Al2O (aluminium(I) oxide) (space group Fmmm, no. 69), (113) face / r²SCAN+rVV10 / surface energy γ 0.6 J m-2
BaBe2(PO4)2 (space group P-3m1, no. 164) / r²SCAN / electron effective mass in the ab plane 0.73 m₀ / me*[001] 0.62 m₀